Simulation summary

[r2SCAN+U] Mg2CoV2O8 (Cmce, No. 64), temp. 600 K: lattice contribution to the thermal conductivity along a within one grain of size 100 nm = 3.6 W/(m K), lattice thermal conductivity along the b axis within a single 100 nm grain = 2.9 W/(m K), lattice thermal conductivity along the c axis within a single 100 nm grain = 3.3 W/(m K)
[r²SCAN] BaLaBS4 (P2_1/m, No. 11): one-dimensional rms displacement of Ba atoms at 298 K = 0.114 Å, one-dimensional rms displacement of La atoms at 298 K = 0.102 Å, one-dimensional rms displacement of B atoms at 298 K = 0.099 Å, one-dimensional rms displacement of S atoms at 298 K = 0.108 Å
[r²SCAN] LaZnSi (P-6m2): lattice constant a = 4.210 Å, cell length c = 4.422 Å, density = 5.686 g/cc, average distance from each atom to its closest neighbor = 2.715 Å
[HSE06 + spin-orbit coupling] Sb2SeS2 (Pnma, No. 62), conduction electrons: (S²σ/τ)_max at T = 300 K subject to abs(S) ≥ 100 μV/K = 40 ×10¹⁰ W/(m K² s)
[r2SCAN+U and HSE06] Co2SiO4 (Fd-3m, No. 227): vibrational frequency with the highest IR intensity = 805 1/cm, intensity of the strongest IR band = 3152 km/mol, sum of IR intensities = 5057 km/mol, highest LO frequency of the IR-active modes = 947 1/cm
[r2SCAN+U] Ni5GeO4(BO3)2 (Pmc21), (120) surface: surface ionization energy = 4.77 eV
[r²SCAN] La3Rh4Ge2 (C2/m, No. 12): ħω_p = 2.89 eV, Fermi velocity v_F (rms) = 3.82 ×10⁵ m/s, ρλ = 23.5 ×10⁻¹⁶ Ω m², plasma frequency along the direction where it is lowest = 1.99 eV, maximum plasma frequency = 3.39 eV, ρλ product along the best axis = 17.4 ×10⁻¹⁶ Ω m²
[HSE] Ba2PdH6 (Cmce): calculated E_g^dir = 2.56 eV, calculated E_g^SOC = 2.51 eV
[r2SCAN+rVV10] K3TeF (Pm-3m, No. 221): electron effective mass m_n* (density of states) = 0.30 m_0, electron effective density of states (Nc) at 300 K = 4e+18 cm⁻³, energy separation between the two lowest conduction bands = 0.57 eV, hole mass = 1.3 m_0, m*_DOS,h = 3.5 m_0, valence band effective density of states N_v at 300 K = 1.6e+20 cm⁻³
[r²SCAN] Sc4As3Se (Cmmm, No. 65), neutral vacancy on the Se sublattice (V_Se), supercell size: 32 atoms, reference: pure elements: formation energy E_f = 4.47 eV
[r2SCAN+rVV10 with HSE06 band edges] 2H-WTe2 (P6_3/mmc, No. 194), F atom occupying a Te lattice site (F_Te), at the allowed chemical potentials that minimize its formation energy: ΔH_f (E_F = E_VBM + E_g/2) = 2.36 eV
[r²SCAN] Y2PtAg (P2_1/m, No. 11): ħω_p = 3.50 eV, Fermi velocity v_F (rms) = 4.30 ×10⁵ m/s, ρλ = 18.6 ×10⁻¹⁶ Ω m², plasma frequency along the direction where it is lowest = 2.90 eV, maximum plasma frequency = 3.97 eV, ρλ product along the best axis = 15.0 ×10⁻¹⁶ Ω m²
[r²SCAN] Sc6Tl2O (Fm-3m, No. 225): volume = 20.1 Å3/atom
[r2SCAN+rVV10] Pd2S3 (Pmmn, No. 59): net spin moment = 0.00 μB per atom
[HSE] Ge2As2Te5 (P-3m1), Cl substituting for Te (next to 3 As), 5% Cl: calculated gap between the highest occupied and lowest unoccupied levels = 0.000 eV
[r2SCAN+rVV10] PtCoO2(0001)/ZrB12(110) stack: work of separation (WoS) = 6.48 J m⁻², shortest nearest-neighbour distance across the interface = 1.98 Å